Computed values

Formula & Space group & Case & Method & Remark & Surface energy [J/m^2] \\
\hline
Pt2CuZn(110) surface & Fm-3m & thickness t = 8.5 Å & MACE-MPA-0 (machine-learned potential) & - & 1.31 \\
PtInAl(110) surface & F-43m & thickness t = 8.8 Å & PBE & - & 0.89 \\
rock-salt LuSe & Fm-3m & (110) surface, 9.8 Å film & PET-OMat-S (machine-learned potential) & - & 0.60 \\
LaCuCd(11-20) surface & P-62m & - & PBEsol & - & 1.10 \\
WMoSi4(100) surface & C2/m & thickness t = 8.1 Å & MACE-MPA-0 (machine-learned potential) & - & 2.28 \\
Ag2Ni3Sn2(010) surface & Cm & thickness t = 10.0 Å & r2SCAN+rVV10 & doubtful: it includes the strain energy of another functional's geometry & 1.38 \\
wurtzite InN & P63mc & (11-20) surface, 9.0 Å film & SevenNet-l3i5+D3(BJ) (machine-learned potential) & - & 1.51 \\
MgS2(11-20) surface & R-3m & thickness t = 21.9 Å & r2SCAN+D4 & doubtful: it includes the strain energy of another functional's geometry & 0.77 \\
Ga2AlPAs2(100) surface & I-4m2 & thickness t = 7.9 Å & PET-OMat-S (machine-learned potential) & - & 0.65 \\
LiSc2Re & Fm-3m & (331) surface & r2SCAN & - & 1.51 \\
wurtzite CdS(10-10) surface & - & thickness t = 3.6 Å & SevenNet-l3i5 (machine-learned potential) & - & 0.24 \\
Al2PAs(11-20) surface & P3m1 & thickness t = 11.9 Å & PBE+D3(BJ) & doubtful: it includes the strain energy of another functional's geometry & 0.94 \\
Sn4C3Ge & R3m & (11-20) surface, 5.7 Å film & r2SCAN & doubtful: it includes the strain energy of another functional's geometry & 0.53 \\
Mg10Pd9Au2(116) surface & I4mm & - & r2SCAN & - & 1.25 \\
TiCoSi(100) surface & Pnma & thickness t = 9.1 Å & PET-OMat-S (machine-learned potential) & - & 2.55 \\
α-Ga2O3 & R-3c & (0001) surface, 4.5 Å film & SevenNet-l3i5 (machine-learned potential) & - & 0.96 \\
Nb3CN2(100) surface & C2/m & thickness t = 4.7 Å & PET-OMat-S (machine-learned potential) & - & 2.65 \\
ZrTiSi4(110) surface & F222 & thickness t = 4.2 Å & PBE & doubtful: it includes the strain energy of another functional's geometry & 1.76 \\
La2Au(010) surface & Pnma & - & PBE & - & 0.78 \\
Zr4AgCu(100) surface & C2/m & thickness t = 11.4 Å & LDA & doubtful: it includes the strain energy of another functional's geometry & 2.46 \\
YBiO3(001) surface & P4/nmm & - & r2SCAN+D4 & - & 0.18 \\
Pb5S4Se(010) surface & C2/m & thickness t = 6.4 Å & PET-OMat-S (machine-learned potential) & - & 0.51 \\
RuCuAg(100) surface & I4mm & thickness t = 6.6 Å & PBEsol & - & 1.60 \\
GaTaCl6 & R3 & (0001) surface & r2SCAN+rVV10 & - & 0.10 \\